Calculated properties

| Formula | Space group | System | Functional | Remark | Result |
|---|---|---|---|---|---|
| La2Sc2CBi2 | I4/mmm | - | r2SCAN+rVV10 | - | mean interband ε″ (800–2500 nm) 16 |
| HfRhAl | Pnma, No. 62 | - | r2SCAN | - | V/N 16.8 A^3/atom |
| Zn2HfCl8 | C2/m | - | r2SCAN+rVV10 | - | formation energy from the elements -1.71 eV atom⁻¹ |
| Pb6CdTe7 | I4/mmm | - | HSE06 | - | calculated Eg^dir 1.265 eV |
| Pb5STe4 | R3m, No. 160 | - | r2SCAN+rVV10 | - | electron band mass 0.36 m₀ |
| amorphous Sn0.15Si0.46Te0.39 | - | - | r2SCAN with HSE06's shift | a learned potential made the glass | n (λ = 1550 nm) 4.019 |
| C17H15NO4 | P1, No. 1 | -1% biaxial strain in the (001) plane | rVV10 | - | E_strained − E_unstrained 0.042 meV atom⁻¹; average of the two in-plane principal stresses (tension taken as positive) -0.124 GPa |
| LiAg2NpSe4 | P2/m, No. 10 | - | r2SCAN | - | site-projected magnetic moment of Np 2.93 μ_B |
| BaCaAs2 | P-6m2, No. 187 | -1% uniaxial strain along [1-100] | SG4 | without LO-TO splitting | highest optical phonon frequency at Γ 223 cm^-1 |
| CsAu | Pm-3m | at 2 GPa | PBEsol | - | hole effective mass mh* harmonically averaged over directions 0.089 m₀ |
| Fe4Ir2GaGe | P-4m2, No. 115 | - | r2SCAN | - | saturation magnetization 1.26 T; spin polarisation at the Fermi level -32 % |
| CsCl-type ScRh | - | - | r2SCAN | - | total magnetic moment per atom 0.00 μB/atom |
| AsTeSe3 | P21/m, No. 11 | - | r2SCAN+rVV10 | - | shear modulus of elasticity 14.1 GPa; Young's modulus E 36.8 GPa; Poisson's ratio (μ) 0.31; calculated density 5.56 g/cc; bulk modulus under hydrostatic loading 28.6 GPa; universal anisotropic index 2.9 |
| Y2MgIn | Fm-3m | - | r2SCAN | - | formation energy from the elements -0.42 eV atom⁻¹ |
| C20H40N4P2 | P-1 | - | r2SCAN+rVV10 | - | average Bader volume of C 9.0 Å3; average Bader volume of H 7.1 Å3; average Bader volume of P 18.9 Å3; average Bader volume of N 11.9 Å3 |
| Fe6Ga | R-3m | (0001) surface, 5.7 Å film | PBEsol | - | total magnetic moment per atom 2.05 μB/atom |
| MnPtTeO6 | P-31c, No. 163 | - | r2SCAN+U | - | 5p-projected electron count per Te site in the occupied bands 1.2; Te 5p-band center vs. VBM (occupied states) -6.39 eV; 2p-projected electron count per O site in the occupied bands 5.0; O 2p-band center vs. VBM (occupied states) -3.73 eV |
| CsCoSbCl6 | P312, No. 149 | - | HSE06 | - | highest Co on-site moment magnitude within atom-centered spheres 2.69 μ_B |
| YBiNi2O6 | R3, No. 146 | - | r2SCAN+U and HSE06 | - | elastic constant C15 -5.6 GPa |
| Sr3CaMg2 | P4/mmm, No. 123 | - | r2SCAN | - | bulk modulus K 18 GPa |
| gadolinium arsenide (GdAs) | Fm-3m, No. 225 | - | r2SCAN+rVV10 | - | D(EF) 0.082 per eV per atom |
| Mn2VO5 | C2/c, No. 15 | - | r2SCAN+U | - | total magnetic moment per atom 0.00 μB/atom |
| Au3SbTe | R3m, No. 160 | - | r2SCAN+rVV10 | - | λ_dip (reflectance) 480 nm; reflectance at the dip 42 % |
| Cd2TeSe | R3m, No. 160 | - | r2SCAN+rVV10 | - | lattice thermal conductivity along the a axis at room temperature from the Boltzmann transport equation with r2SCAN 3.56 W m⁻¹ K⁻¹; κ_lat,b (300 K, BTE, r2SCAN) 3.56 W m⁻¹ K⁻¹; lattice thermal conductivity along [001] at room temperature obtained by solving the BTE with r2SCAN force constants 3.49 W m⁻¹ K⁻¹; Λ at κ_cum/κL = 0.5 (r2SCAN phonon BTE, 300 K) 90.8 nm; isotopically pure average lattice thermal conductivity at room temperature (r2SCAN, BTE) 3.58 W m⁻¹ K⁻¹; τ_4ph⁻¹/τ_tot⁻¹ for heat-carrying modes (r2SCAN-BTE, T = 300 K) 32.0 % |
| YCuO3 | Pbcm, No. 57 | Cu 2p3/2 core electrons | HSE06 | - | core-level binding energy referenced to the VBM 930.80 eV |
| Y2TeSe3 | P-4m2, No. 115 | - | optPBE-vdW | - | calculated band-gap energy 0.00 eV |
| RuAl2 | Fddd, No. 70 | point defect Mn_Ru, 1 in 16 | vdW-DF-cx | doubtful: it includes the strain energy of another functional's geometry | substitution energy 1.66 eV |
| Zr5RuSb3 | P63/mcm | (21-30) surface | r2SCAN | - | E_vac − EF 3.89 eV |
| AuCuS | Cmcm | on the lattice of AgCuS | r2SCAN | doubtful: the gap is so narrow that the bands may be crossed or inverted | calculated band-gap energy 0.02 eV |
| Al2Te2S | Cmc21, No. 36 | - | r2SCAN+rVV10 | - | formation energy from the elements -0.72 eV atom⁻¹ |
| V4ZnC2As | P-6m2, No. 187 | - | r2SCAN | - | V–C nearest-neighbor distance 2.01 angstrom; V–As nearest-neighbor distance 2.50 angstrom; V–Zn nearest-neighbor distance 2.74 angstrom |
| BiAlTaO6 | P312, No. 149 | - | r2SCAN | - | λ_dip (reflectance) 570 nm; reflectance at the dip 16 % |